Computed values

With r²SCAN, we obtain for Zn₂Cd₂SeTe₃ (No. 160) a conventional cell volume (hexagonal axes) of 727.4 Å³ and a number of atoms in the cell of 24.
Calculations on InBiNa₂Se₄ (No. 10) with MS1 yield a conventional cell volume of 206.4 Å³ and a number of formula units Z of 1.
Calculations on LaSn2 (Fd-3m) with r²SCAN yield a conventional cell volume of 688.7 Å³ and a number of atoms in the cell of 24.
Calculations on B1 RaSe with GAM yield a conventional cell volume (8 atoms) of 338.0 Å³.
Calculations on Ta3Mo5 (Im-3m) with HSE06 yield a conventional cell volume of 259.1 Å³, a number of formula units Z of 2 and a volume per atom of 16.19 Å³.
Calculations on SnScAgO₄ (No. 82) with r²SCAN yield a conventional cell volume (Z = 2) of 251.2 Å³.
With PBEsol, we obtain for Ga₂Ti₄CN (No. 164) a conventional cell volume of 104.1 Å³, a number of atoms in the cell of 8 and a volume per atom of 13.02 Å³.
Calculations on TaRb₃S₄ (No. 217) with HSEsol yield a conventional cell volume of 510.1 Å³ and a number of atoms in the cell of 16.
Calculations on PtMg (No. 198) with PBE yield a conventional cell volume (Z = 4) of 131.8 Å³.
With r²SCAN, we obtain for Zr₂SiN₄ (No. 64) a conventional cell volume of 681.0 Å³, a number of formula units Z of 8 and a volume per atom of 12.16 Å³.
Calculations on B₄P₃As (No. 156) with HSE06 yield a conventional cell volume (Z = 1) of 96.27 Å³ and a volume per atom of 12.03 Å³.
With r2SCAN+rVV10, we obtain for cubic CsHgCl3 (Pm-3m) a conventional cell volume (5 atoms) of 147.3 Å³.
With r²SCAN, we obtain for Ni3Al4 (P4/mmm) a conventional cell volume of 91.56 Å³, a number of atoms in the cell of 7 and a volume per atom of 13.08 Å³.
Calculations on Ga3Al3P5As (Pmm2) with PBE yield a conventional cell volume (Z = 1) of 255.7 Å³.
With r²SCAN, we obtain for W₂Si (No. 140) a conventional cell volume of 172.9 Å³ and a number of atoms in the cell of 12.
Calculations on GaZnRuNi (No. 216) with r²SCAN yield a conventional cell volume (16 atoms) of 201.6 Å³ and a volume per atom of 12.60 Å³.
With r²SCAN, we obtain for Ga₂BeMn₄Ti (No. 141) a conventional cell volume (32 atoms) of 427.8 Å³ and a volume per atom of 13.37 Å³.
Calculations on Pt₃Ta (No. 11) with r2SCAN+rVV10 yield a conventional cell volume (Z = 4) of 247.0 Å³.
With BEEF-vdW, we obtain for InCu₃ (No. 59) a conventional cell volume (8 atoms) of 118.9 Å³.
Calculations on LiTiRuSb (F-43m) with optPBE-vdW yield a conventional cell volume of 249.4 Å³, a number of atoms in the cell of 16 and a volume per atom of 15.59 Å³.
With r²SCAN, we obtain for CdRu₃W₃ (No. 164) a conventional cell volume of 216.2 Å³ and a number of formula units Z of 2.
Calculations on NiCo₃Nb₂Si₄ (No. 115) with r²SCAN yield a conventional cell volume (Z = 1) of 126.5 Å³.
Calculations on IrTeBr (No. 59) with optB86b-vdW yield a conventional cell volume (6 atoms) of 154.1 Å³.
With r²SCAN, we obtain for MnLaSiN₃ (No. 12) a conventional cell volume (Z = 4) of 347.5 Å³.
Calculations on AlZnMg₂ (No. 1) with PBEsol yield a conventional cell volume of 296.4 Å³ and a number of atoms in the cell of 16.
With r2SCAN+rVV10, we obtain for VTaSSe₃ (No. 156) (remark: doubtful) a conventional cell volume (6 atoms) of 124.7 Å³.
Calculations on Ir₄Si (No. 65) with r²SCAN yield a conventional cell volume of 146.1 Å³ and a number of atoms in the cell of 10.
With rev-vdW-DF2, we obtain for B6O (R-3m) a conventional cell volume (hexagonal axes) of 308.3 Å³ and a number of atoms in the cell of 42.
With r²SCAN, we obtain for Al₈Ru₅CoPt₂ (No. 139) a conventional cell volume (Z = 2) of 424.0 Å³.
Calculations on MoSrF₆ (No. 148) with r²SCAN yield a conventional cell volume (hexagonal axes, Z = 3) of 498.4 Å³ and a volume per atom of 20.77 Å³.
Calculations on Al₃VO₁₂H₁₂ (No. 1) with r2SCAN+rVV10 yield a conventional cell volume (Z = 1) of 191.2 Å³.
Calculations on ordered Zr₂.₅Ti₀.₅O (No. 5) with r²SCAN yield a conventional cell volume (16 atoms) of 276.5 Å³.